## BaGa₂Zn (No. 166)
DFT-r2SCAN results
electron occupation of the 5p subshell per barium atom: 5.9
occupied Ba 5p band center relative to the Fermi level: -13.73 eV
electron occupation of the 3d subshell per zinc atom: 9.9
occupied Zn 3d band center relative to the Fermi level: -7.59 eV
electron occupation of the 4s subshell per gallium atom: 1.5
occupied Ga 4s band center relative to the Fermi level: -5.72 eV

## Bi₂InMnO₆ (No. 1)
r2SCAN+U results
electron occupation of the 5s subshell per indium atom: 0.5
mean energy of the filled indium 5s states measured from the valence band edge: -5.86 eV
electron occupation of the 5p subshell per indium atom: 0.7
mean energy of the filled indium 5p states measured from the valence band edge: -4.33 eV
electron occupation of the 2p subshell per oxygen atom: 5.0
mean energy of the filled oxygen 2p states measured from the valence band edge: -3.02 eV

## RbCuRuF6 (C2/c)
DFT-r2SCAN results
electron occupation of the 4p subshell per rubidium atom: 6.0
mean energy of the filled rubidium 4p states measured from the valence band edge: -10.75 eV
electron occupation of the 3d subshell per copper atom: 9.2
mean energy of the filled copper 3d states measured from the valence band edge: -2.64 eV
electron occupation of the 4d subshell per ruthenium atom: 6.0
mean energy of the filled ruthenium 4d states measured from the valence band edge: -2.61 eV

## BaCCuF₂O₃ (No. 176)
r2SCAN+U results
electron occupation of the 5p subshell per barium atom: 6.0
mean energy of the filled barium 5p states measured from the valence band edge: -10.61 eV
electron occupation of the 3d subshell per copper atom: 9.1
mean energy of the filled copper 3d states measured from the valence band edge: -3.43 eV
electron occupation of the 2p subshell per carbon atom: 1.4
mean energy of the filled carbon 2p states measured from the valence band edge: -6.32 eV

## AlCuSi₂Sr (No. 119)
DFT-r2SCAN results
electron occupation of the 3d subshell per copper atom: 9.7
occupied Cu 3d band center relative to the Fermi level: -3.74 eV
electron occupation of the 3p subshell per aluminum atom: 2.2
occupied Al 3p band center relative to the Fermi level: -4.88 eV
electron occupation of the 3p subshell per silicon atom: 3.4
occupied Si 3p band center relative to the Fermi level: -3.66 eV

## Ag₇In₂MgSn₂ (No. 139)
DFT-r2SCAN results
electron occupation of the 5s subshell per tin atom: 1.6
occupied Sn 5s band center relative to the Fermi level: -6.86 eV
electron occupation of the 5p subshell per tin atom: 2.6
occupied Sn 5p band center relative to the Fermi level: -3.01 eV

## Ca₂Ga₄IrNi₃ (No. 115)
DFT-r2SCAN results
electron occupation of the 4p subshell per gallium atom: 2.5
occupied Ga 4p band center relative to the Fermi level: -3.03 eV

## AlCoFeMn (No. 216)
DFT-r2SCAN results
electron occupation of the 3d subshell per manganese atom: 5.7
occupied Mn 3d band center relative to the Fermi level: -2.93 eV
electron occupation of the 3d subshell per iron atom: 6.9
occupied Fe 3d band center relative to the Fermi level: -2.37 eV
electron occupation of the 3d subshell per cobalt atom: 7.9
occupied Co 3d band center relative to the Fermi level: -2.34 eV

## CaHK₃O₈P₂ (No. 12)
DFT-r2SCAN results
electron occupation of the 3p subshell per potassium atom: 6.0
mean energy of the filled potassium 3p states measured from the valence band edge: -11.40 eV
electron occupation of the 1s subshell per hydrogen atom: 0.4
mean energy of the filled hydrogen 1s states measured from the valence band edge: -7.42 eV
electron occupation of the 3p subshell per phosphorus atom: 1.1
mean energy of the filled phosphorus 3p states measured from the valence band edge: -4.54 eV

## AgBr₆KMn₂ (No. 15)
r2SCAN+U+rVV10 results
electron occupation of the 3p subshell per potassium atom: 6.0
mean energy of the filled potassium 3p states measured from the valence band edge: -12.26 eV
electron occupation of the 4d subshell per silver atom: 9.9
mean energy of the filled silver 4d states measured from the valence band edge: -1.97 eV
electron occupation of the 3d subshell per manganese atom: 5.2
mean energy of the filled manganese 3d states measured from the valence band edge: -3.38 eV

## AuBrCsI₂ (No. 139)
r2SCAN+rVV10 results
electron occupation of the 4p subshell per bromine atom: 5.5
mean energy of the filled bromine 4p states measured from the valence band edge: -2.25 eV

## Pt2TeSe3 (C2/m)
r2SCAN+rVV10 results
electron occupation of the 4p subshell per selenium atom: 4.3
mean energy of the filled selenium 4p states measured from the valence band edge: -3.55 eV

## Al₄GaZn₂ (No. 166)
DFT-r2SCAN results
electron occupation of the 3p subshell per aluminum atom: 2.3
occupied Al 3p band center relative to the Fermi level: -4.62 eV

## C18H14ClNO3 (P21)
r2SCAN+rVV10 results
electron occupation of the 2p subshell per carbon atom: 2.7
mean energy of the filled carbon 2p states measured from the valence band edge: -4.93 eV
electron occupation of the 1s subshell per hydrogen atom: 0.7
mean energy of the filled hydrogen 1s states measured from the valence band edge: -5.51 eV
electron occupation of the 2p subshell per oxygen atom: 4.5
mean energy of the filled oxygen 2p states measured from the valence band edge: -3.91 eV

## Cu₃MnZn₄ (No. 51)
DFT-r2SCAN results
electron occupation of the 3d subshell per manganese atom: 5.8
occupied Mn 3d band center relative to the Fermi level: -3.16 eV
electron occupation of the 3d subshell per copper atom: 9.8
occupied Cu 3d band center relative to the Fermi level: -3.42 eV
electron occupation of the 3d subshell per zinc atom: 10
occupied Zn 3d band center relative to the Fermi level: -7.78 eV

## Ba6Pd2Ge (Fmmm)
r2SCAN+rVV10 results
electron occupation of the 5p subshell per barium atom: 6.0
occupied Ba 5p band center relative to the Fermi level: -14.25 eV
electron occupation of the 4d subshell per palladium atom: 9.7
occupied Pd 4d band center relative to the Fermi level: -2.61 eV
electron occupation of the 4s subshell per germanium atom: 1.8
occupied Ge 4s band center relative to the Fermi level: -7.49 eV